Simulation summary

| compound | symmetry | theory | result |
|---|---|---|---|
| Ti2Ta4Ga3C3 | C2/c | r2SCAN | field gradient Vzz (Ti) 1.09 ×10²¹ V/m²; field gradient's asymmetry (Ti) 0.39; quadrupole coupling size (Ti) 6.51 MHz; highest NQR line (Ti) 1.37 MHz |
| La2Rh2Al | C2/c | r2SCAN | field gradient Vzz (La) -10.9 ×10²¹ V/m²; field gradient's asymmetry (La) 0.85; quadrupole coupling size (La) 54.1 MHz; highest NQR line (La) 10.7 MHz; field gradient Vzz (Rh) 13.6 ×10²¹ V/m²; field gradient's asymmetry (Rh) 0.69 |
| C5H5Ag2Cl2NS | P21/c | r2SCAN+rVV10 | field gradient Vzz (N) -2.43 ×10²¹ V/m²; field gradient's asymmetry (N) 0.95; quadrupole coupling size (N) 1.20 MHz; highest NQR line (N) 1.19 MHz; field gradient Vzz (S) 16.4 ×10²¹ V/m²; field gradient's asymmetry (S) 0.29 |
| HgAsS2 | C2 | r2SCAN+rVV10 | field gradient Vzz (As) -18.2 ×10²¹ V/m²; field gradient's asymmetry (As) 0.56; quadrupole coupling size (As) 137 MHz; highest NQR line (As) 71.9 MHz |